Computed values

We ran rMS-RPBEl on Ta₂TiW₂C₅ (R3m) and found that its cell volume V (hexagonal axes, 30 atoms) is 318.8 Å³. We ran Stillinger-Weber (force field) on HgCdTe₂ (P3m1) and found that its volume of the conventional unit cell is 135.4 Å³, its number of formula units Z is 1 and its volume per atom is 33.85 Å³. We ran DFT (LDA) on Mo₂NbTi (P2/m) and found that its volume of the unit cell is 61.80 Å³, its number of formula units Z is 1 and its volume per atom is 15.45 Å³. We ran DFT-PBE on NiVBaAs₂ (P4/nmm) and found that its conventional cell volume (Z = 2) is 208.2 Å³. When Cs₂SiF₆ (Fm-3m) is calculated with CHGNet 0.3.0 (machine-learned potential), the conventional cell volume is 732.8 Å³ and the number of formula units Z is 4. When Sn₇Zn₅ (I4mm) is calculated with DFT-PBE, the unit cell volume is 576.0 Å³ and the number of atoms in the cell is 24. When Sc₃Y₂N₅ (Immm) is calculated with DFT-PBEsol, the unit cell volume (20 atoms) is 249.7 Å³. When CoAl3 (Cmcm) is calculated with rMS-RPBEl, the cell volume is 220.1 Å³ and the number of atoms in the cell is 16.